compound & space group & theory & remark & result \\
\hline
WMnO₃F₂ & Cmcm & PBE+U & - & cell volume (Z = 4) 393.4 Å³ \\
Mo₂TiTaP₄ & Amm2 & DFT-r2SCAN & - & cell volume (Z = 2) 239.2 Å³ \\
AgCs₃Ge₄ & Pmmn & DFT-PBEsol & - & cell volume (Z = 2) 567.1 Å³; volume per atom 35.45 Å³ \\
Sn₈SSe₇ & Pm & DFT (LDA) & - & cell volume 404.5 Å³; number of formula units Z 1 \\
In₂Ba₂Se₅ & Pbca & r2SCAN+rVV10 & - & cell volume (72 atoms) 2212 Å³ \\
TaNbZr₂N₄ & Pmm2 & PET-OMat-S (machine-learned potential) & - & cell volume 91.64 Å³; number of atoms in the cell 8 \\
Ru₂Cr₂C & P6₃/mmc & DFT-r2SCAN & - & cell volume 112.0 Å³; number of formula units Z 2; volume per atom 11.20 Å³ \\
Mo₂CrNa₃O₆ & C2/m & DFT-HSE06 & not the ground state & cell volume 246.6 Å³; number of atoms in the cell 24 \\
CoNi2Al8 & P-1 & DFT-r2SCAN & - & cell volume 163.5 Å³; number of atoms in the cell 11; volume per atom 14.86 Å³ \\
Si₃CO₈ & C2 & DFT-PBEsol & - & cell volume 339.4 Å³; number of atoms in the cell 24; volume per atom 14.14 Å³ \\
Sn₂ZrTiS₈ & C2/m & PET-OMat-S (machine-learned potential) & - & cell volume 560.5 Å³; number of formula units Z 2; volume per atom 23.35 Å³ \\
Sn5Ge3O8 & Cm & r2SCAN+rVV10 & - & cell volume 524.5 Å³; number of formula units Z 2; volume per atom 16.39 Å³ \\
TaMoN2 & R-3m & DFT-PBE & - & cell volume (hexagonal axes, 12 atoms) 126.3 Å³; volume per atom 10.53 Å³ \\
Ir3RhAl12 & Imm2 & SOGGA11 & - & cell volume (32 atoms) 499.2 Å³ \\
HgCd₂MgTe₄ & P2/m & DFT-r2SCAN & - & cell volume 225.5 Å³; number of formula units Z 1 \\
CrPSe2S & Fdd2 & DFT-PBE & - & cell volume (80 atoms) 1781 Å³ \\
iron disilicide & P4₂/mnm & DFT-PBEsol & - & cell volume 86.25 Å³; number of formula units Z 2; volume per atom 14.37 Å³ \\
K₂TeS₂ & Cmc2₁ & DFT-r2SCAN & - & cell volume 593.0 Å³; number of atoms in the cell 20 \\
TcOsBiO₆ & P312 & DFT-r2SCAN & - & cell volume (Z = 1) 117.6 Å³ \\
Na2Sr3US6 & C2/m & r2SCAN+rVV10 & - & cell volume 599.3 Å³; number of formula units Z 2; volume per atom 24.97 Å³ \\
La2Sc2CBi2 & I4/mmm & r2SCAN+rVV10 & - & cell volume 356.9 Å³; number of formula units Z 2 \\
Na2SO3 & P-3 & r2SCANh & - & cell volume 154.6 Å³; number of formula units Z 2; volume per atom 12.88 Å³ \\
InNiRbCl₆ & P312 & DFT-HSE06 & - & cell volume (Z = 1) 267.7 Å³ \\
CuSiB₆ & Cmce & HSEsol & - & cell volume 560.0 Å³; number of formula units Z 8 \\
Hf2Zr2SiC2 & Cmcm & DFT-PBEsol & - & cell volume (Z = 4) 431.8 Å³ \\
ZnRb₂GeSe₄ & I4̄2m & BEEF-vdW & - & cell volume (16 atoms) 488.8 Å³ \\
spinel magnesium indium oxide & Fd3̄m & DFT-PBE & - & cell volume (56 atoms) 741.5 Å³ \\
WRh3 & P63/mmc & DFT-r2SCAN & - & cell volume (8 atoms) 112.3 Å³ \\
Y3AuZn2Al2Ga & Amm2 & BEEF-vdW & - & cell volume (Z = 2) 371.6 Å³ \\
Ni₉In₂Co & P4/mmm & MACE-MPA-0 (machine-learned potential) & - & cell volume 148.1 Å³; number of formula units Z 1 \\
FeGeSi & P4/nmm & DFT-r2SCAN & - & cell volume 80.70 Å³; number of formula units Z 2 \\
CuPdLu₂ & Pmc2₁ & DFT-r2SCAN & - & cell volume 162.7 Å³; number of atoms in the cell 8; volume per atom 20.34 Å³ \\